DFT results

CaCr2SnO6 (C2, #5) / PBE+U (remark: another spin order may be lower) / net magnetic moment: 6.0 μB/formula unit
Co2Ag3Ir3 (Amm2) / HSE06 (remark: another spin order may be lower) / magnetic moment: 7.54 μB per formula unit
CaEuSnCl6 (P312, #149) / r2SCAN+rVV10 (remark: the magnetic order is undecided) / net moment per formula unit: 7.00 μB
Ti2MoCo (P4/mmm, #123) / LDA / net magnetic moment: 0.00 μB per formula unit
PdS2O7 (P21/c) / r²SCAN / magnetic moment per formula unit: 0.00 μB
Sc2RhIr11Sn2B2 (P4/mmm, #123) / r²SCAN / net moment per formula unit: 0.00 μB
CaYGa (Cmcm, #63) / r²SCAN / magnetic moment: 0.21 μB/formula unit
TlTcO4 (thallium pertechnetate) (I4_1/a, #88) / r2SCAN+rVV10 / total magnetic moment per formula unit: 0.00 μB
CdAlGe3Si3AsS (Cm, #8) / r²SCAN / net moment per formula unit: 0.00 μB
Sc6MoO12 (R-3, #148) / HSE06 / net moment: 0.00 μB per formula unit
NaLiB2O4 (P21/c) / r²SCAN / magnetic moment: 0.00 μB per formula unit
BaSr4 (R-3m, #166) / r²SCAN / magnetic moment per formula unit: 0.00 μB
Zn2SnSe4 (P-42m, #111) / HSE06 / total magnetic moment per formula unit: 0.00 μB
CuNbSe2 (P6_3mc, #186) / r2SCAN+rVV10 / net magnetic moment per formula unit: 0.00 μB
KRuO4 (potassium perruthenate) (I4_1/a, #88) / GGA-PBEsol (remark: other calculations of this phase find no net moment) / magnetic moment: 1.00 μB/formula unit
MgInAlO4 (Cmcm) / r²SCAN / total magnetic moment per formula unit: 0.00 μB